First-principles data

According to r²SCAN, DyNi4P3 in P4/mmm has a conventional cell volume (8 atoms) of 104.2 Å³. According to HSE, YAuCuSi$_{2}$ in I-4m2 has a conventional cell volume (Z = 2) of 169.9 Å³. According to r²SCAN, ScVCl$_{6}$ in P-31c has a conventional cell volume (Z = 2) of 414.7 Å³ and a volume per atom of 25.92 Å³. At the TM level, Zr$_{6}$PtAg in Pm-3 shows a conventional cell volume of 163.3 Å³ and a number of formula units Z of 1. At the GGA-PBEsol level, LaAl7N8 in P4/mmm shows a conventional cell volume of 159.1 Å³ and a number of formula units Z of 1. According to WC, Mg$_{2}$SnTe$_{4}$ in I-42m has a conventional cell volume of 486.4 Å³ and a number of atoms in the cell of 14. According to r²SCAN, ScTiPt6 in P4/mmm has a conventional cell volume (8 atoms) of 123.1 Å³. According to r²SCAN, hawleyite (CdS) has a conventional cell volume of 203.6 Å³ and a number of formula units Z of 4. At the r²SCAN level, maximum microcline (KAlSi$_{3}$O$_{8}$) shows a conventional cell volume of 363.2 Å³ and a number of atoms in the cell of 26. At the PET-OMAD-S (machine-learned potential) level, In5BAs4Sb2 in P3m1 shows a conventional cell volume of 334.1 Å³ and a number of atoms in the cell of 12. According to r2SCAN+rVV10, C6H8CdN10O4 in C2/c has a conventional cell volume of 1180 Å³ and a number of formula units Z of 4. According to GGA-PBE, BaPbGe$_{2}$ in C2/m has a conventional cell volume of 692.4 Å³, a number of atoms in the cell of 24 and a volume per atom of 28.85 Å³. At the r²SCAN level, Mg4PdAgAu2 in R-3m shows a conventional cell volume (hexagonal axes) of 410.4 Å³ and a number of atoms in the cell of 24. According to PW91, HfZrTi4N6 in C2/m has a conventional cell volume (24 atoms) of 252.8 Å³ and a volume per atom of 10.53 Å³. At the r²SCAN level, La$_{6}$O$_{8}$(O$_{2}$) in C2/m shows a conventional cell volume of 2571 Å³, a number of formula units Z of 10 and a volume per atom of 16.07 Å³. According to r²SCAN, Ta$_{5}$Al$_{2}$C$_{3}$ in R-3m has a conventional cell volume (hexagonal axes, Z = 3) of 410.1 Å³ and a volume per atom of 13.67 Å³. According to SevenNet-l3i5 (machine-learned potential), LaScIn2O6 in R-3 has a conventional cell volume (hexagonal axes) of 464.5 Å³, a number of atoms in the cell of 30 and a volume per atom of 15.48 Å³. At the GGA-PBEsol level, Mg3CdS4 in P-43m shows a conventional cell volume of 184.5 Å³ and a number of formula units Z of 1. According to r2SCAN+rVV10, BaAg$_{2}$ScSe$_{4}$ in I222 has a conventional cell volume of 423.7 Å³ and a number of formula units Z of 2. According to r2SCAN+rVV10, K2NaSnCl5 in Cmc21 has a conventional cell volume of 1018 Å³ and a number of atoms in the cell of 36. At the r²SCAN level, CaCuB3As in I4/mmm shows a conventional cell volume (Z = 4) of 313.0 Å³. At the GGA-PBEsol level, NiAs-type AlAs shows a conventional cell volume of 72.01 Å³ and a number of formula units Z of 2. According to GGA-PBE, hexagonal close-packed Nb has a conventional cell volume (2 atoms) of 37.19 Å³ and a volume per atom of 18.60 Å³. At the vdW-DF2 level, alpha-FeP4 in P21/c shows a conventional cell volume (Z = 6) of 481.2 Å³. At the r2SCAN+rVV10 level, K2TiAt2I4 in P4/mnc shows a conventional cell volume of 706.7 Å³, a number of atoms in the cell of 18 and a volume per atom of 39.26 Å³. At the r2SCAN+rVV10 level, CoPSe in Pca2$_{1}$ shows a conventional cell volume (12 atoms) of 172.7 Å³. According to r²SCAN, Au$_{4}$Pb in I4/m has a conventional cell volume (Z = 2) of 200.8 Å³. At the GGA-PBEsol level, Fe$_{5}$Al$_{2}$ in R-3m shows a conventional cell volume (hexagonal axes) of 243.0 Å³ and a number of atoms in the cell of 21. At the r²SCAN level, BeZnSeTe in I-4m2 shows a conventional cell volume of 725.9 Å³ and a number of atoms in the cell of 32. According to EAM (force field), Ag$_{3}$Al in C2/c has a conventional cell volume of 269.0 Å³ and a number of atoms in the cell of 16. At the GGA-PBE level, MgO$_{2}$ in R-3m shows a conventional cell volume (hexagonal axes, 9 atoms) of 93.37 Å³ and a volume per atom of 10.37 Å³. According to HSE, Sr$_{7}$Ti$_{6}$Ir$_{2}$VO$_{24}$ in P1 has a conventional cell volume of 473.6 Å³, a number of atoms in the cell of 40 and a volume per atom of 11.84 Å³.